First-principles data

* titanium nitride Ti₈N₅ (P-4m2, No. 115): r2SCAN (remark: metallic, and in good metals electrons carry most of the heat) Pugh ratio (K/G) 2.10, longitudinal elastic wave velocity (v_l) 8.47 km/s, speed of sound (transverse waves) 4.57 km/s, average sound velocity 5.10 km/s, Debye temp. 672 K, κ_min 1.9 W/(m·K)
* Mg-Al compound Mg₃Al₂ (P4₁32, No. 213): r2SCAN (remark: metallic, and in good metals electrons carry most of the heat) Pugh ratio (K/G) 2.08, longitudinal elastic wave velocity (v_l) 6.54 km/s, speed of sound (transverse waves) 3.54 km/s, average sound velocity 3.95 km/s, Debye temp. 435 K, κ_min 1.0 W/(m·K)
* V-Mo-Ni compound VMoNi₄ (C2/m, No. 12): r2SCAN (remark: metallic, and in good metals electrons carry most of the heat) Pugh ratio (K/G) 2.42, longitudinal elastic wave velocity (v_l) 6.46 km/s, speed of sound (transverse waves) 3.33 km/s, average sound velocity 3.73 km/s, Debye temp. 491 K, κ_min 1.4 W/(m·K)
* Y-Sc-Rh compound YScRh₂ (Fm-3m, No. 225): r2SCAN (remark: metallic, and in good metals electrons carry most of the heat) Pugh ratio (K/G) 3.11, longitudinal elastic wave velocity (v_l) 4.93 km/s, speed of sound (transverse waves) 2.34 km/s, average sound velocity 2.63 km/s, Debye temp. 297 K, κ_min 0.77 W/(m·K)
* Nb3Mn3N (I41md): r2SCAN (remark: metallic, and in good metals electrons carry most of the heat) Pugh ratio (K/G) 1.30, longitudinal elastic wave velocity (v_l) 6.39 km/s, speed of sound (transverse waves) 3.94 km/s, average sound velocity 4.35 km/s, Debye temp. 537 K, κ_min 1.4 W/(m·K)
* lutetium manganese sulfide Lu₂MnS₄ (Fd-3m, No. 227): r2SCAN Pugh ratio (K/G) 2.45, longitudinal elastic wave velocity (v_l) 4.47 km/s, speed of sound (transverse waves) 2.30 km/s, average sound velocity 2.57 km/s, Debye temp. 269 K, κ_min 0.62 W/(m·K)
* Ni2Co3Te3O16 (Cm): r2SCAN+U Pugh ratio (K/G) 1.77, longitudinal elastic wave velocity (v_l) 5.85 km/s, speed of sound (transverse waves) 3.32 km/s, average sound velocity 3.69 km/s, Debye temp. 489 K, κ_min 1.4 W/(m·K)
* Mg-Rh compound MgRh₃ (Imm2, No. 44): r2SCAN (remark: metallic, and in good metals electrons carry most of the heat) Pugh ratio (K/G) 2.18, longitudinal elastic wave velocity (v_l) 5.79 km/s, speed of sound (transverse waves) 3.08 km/s, average sound velocity 3.45 km/s, Debye temp. 424 K, κ_min 1.1 W/(m·K)
* W-Mo compound WMo₃ (Cmcm, No. 63): r2SCAN (remark: metallic, and in good metals electrons carry most of the heat) Pugh ratio (K/G) 2.08, longitudinal elastic wave velocity (v_l) 6.12 km/s, speed of sound (transverse waves) 3.31 km/s, average sound velocity 3.69 km/s, Debye temp. 439 K, κ_min 1.1 W/(m·K)
* MgPd2Te (P4/mmm): r2SCAN (remark: metallic, and in good metals electrons carry most of the heat) Pugh ratio (K/G) 3.73, longitudinal elastic wave velocity (v_l) 4.14 km/s, speed of sound (transverse waves) 1.84 km/s, average sound velocity 2.08 km/s, Debye temp. 238 K, κ_min 0.64 W/(m·K)
* Sr2ZrO4 (Pbam): r2SCAN Pugh ratio (K/G) 1.94, longitudinal elastic wave velocity (v_l) 6.22 km/s, speed of sound (transverse waves) 3.44 km/s, average sound velocity 3.83 km/s, Debye temp. 462 K, κ_min 1.2 W/(m·K)
* Ag₂BaSiS₄ (I222, No. 23): r2SCAN Pugh ratio (K/G) 2.43, longitudinal elastic wave velocity (v_l) 3.90 km/s, speed of sound (transverse waves) 2.01 km/s, average sound velocity 2.25 km/s, Debye temp. 235 K, κ_min 0.54 W/(m·K)
* C₂₈H₁₂F₄N₄O₂S₂ (P-1, No. 2): r2SCAN+rVV10 Pugh ratio (K/G) 1.96, longitudinal elastic wave velocity (v_l) 3.73 km/s, speed of sound (transverse waves) 2.05 km/s, average sound velocity 2.29 km/s, Debye temp. 308 K, κ_min 0.89 W/(m·K)
* ZrTi2Al2 (P4/mbm): r2SCAN (remark: metallic, and in good metals electrons carry most of the heat) Pugh ratio (K/G) 1.46, longitudinal elastic wave velocity (v_l) 6.78 km/s, speed of sound (transverse waves) 4.06 km/s, average sound velocity 4.49 km/s, Debye temp. 510 K, κ_min 1.2 W/(m·K)
* Er-Co-Sn compound ErCoSn (Pnma, No. 62): r2SCAN (remark: metallic, and in good metals electrons carry most of the heat) Pugh ratio (K/G) 1.56, longitudinal elastic wave velocity (v_l) 3.99 km/s, speed of sound (transverse waves) 2.35 km/s, average sound velocity 2.60 km/s, Debye temp. 283 K, κ_min 0.65 W/(m·K)
* zinc manganese gallium selenide ZnMnGa₄Se₈ (P-4, No. 81): r2SCAN+rVV10 Pugh ratio (K/G) 1.77, longitudinal elastic wave velocity (v_l) 3.92 km/s, speed of sound (transverse waves) 2.23 km/s, average sound velocity 2.48 km/s, Debye temp. 255 K, κ_min 0.56 W/(m·K)